First-principles data

According to r²SCAN, the (001) face of calcium tin sulfide CaSnS₂ (P4/nmm, tetragonal) (d_slab = 11.4 Å) has a theoretical smallest direct gap of 1.197 eV.

According to MS-B86bl, Ca1 Pb2 S3 Sr1 Te1 (Pm, monoclinic) has a volume of 29 Å³ per atom.

At the LC-ωPBE level, ilmenite iron(II) titanate (DFT+U geometry obtained with the r2SCAN functional) shows a theoretical least direct gap of 8.31 eV.

At the r²SCAN level, the (101̄1) face of zirconium titanium indium nitride ZrTiInN (P3̄m1, trigonal) (outermost layer half a layer of N, subsurface In) shows a surface energy of 1.6 J/m².

According to r²SCAN, cubic dicalcium silicide (temperature: 300 K) has a cubic forces at classical thermal displacements percent of harmonic of 18, a four phonon percent of heat carrying phonons scattering of 5 and a tunnelling percent of conductivity of 2.

According to r²SCAN, intermetallic Ca₃MgZn (Cmcm, orthorhombic) has a plasma frequency of 4.38 eV, a rms Fermi velocity of 5.21 ×10⁵ m/s, a resistivity times mean free path of 14.4 ×10⁻¹⁶ Ω m², a lowest plasma frequency of 3.95 eV, a highest plasma frequency of 4.61 eV and a resistivity times mean free path along best axis of 13.4 ×10⁻¹⁶ Ω m².

According to r²SCAN, TiAl3C3 (P63/mmc) has a unscreened plasma energy of free electrons of 3.74 eV, a least unscreened plasma energy over polarisations of 0.65 eV, a lowest plasmon of 1.32 eV, an interband onset of 0.81 eV, a width of clear window above plasmon of 0.00 eV and a sunlight absorbed by an opaque piece of 63 %.

According to r²SCAN, an Au-for-Si substitution (AuSi) in amorphous Si₄₂.₈₆N₅₇.₁₄ (avg. over sites) (remark: the same calculation in HSE06 failed its lab check in oxides; a learned potential made the glass) has a transition level above valence band (0/-1) of 0.47 eV, a transition level above valence band (-1/-2) of 1.65 eV, a transition level above valence band (-2/-3) of 1.98 eV and a transition level above valence band (-1/-3) of 1.81 eV.

At the r²SCAN level, In2SiS (P3m1) shows a bulk modulus of 53 GPa.

According to PBEsol, the gold tin antimonide Au₂SnSb₂ (R3̄m, rhombohedral) (+3% biaxial (0001) strain at constant perpendicular cell length) has a density of states within about 0.2 eV of the Fermi level of 0.529 states/eV per atom, an energy relative to the unstrained cell of 22.35 meV/atom and a mean in-plane stress, positive in tension of 4.707 GPa.

At the r2SCAN+rVV10 level, Rb2K3TlBr6 (C2/m) shows a volume of 37 Å³ per atom.

At the r2SCAN+rVV10 level, the potassium samarium telluride KSmTe₂ (R3̄m, rhombohedral) shows an energy of formation of -1.7 eV per atom.